First-principles data

Formula & Space group & Theory & Conventional cell volume (80 atoms) [Å³] & Volume per atom [Å³] \\
\hline
Sr2Pr2FeGa2ReO12 & C2/c & r2SCAN & 959.2 & 11.99 \\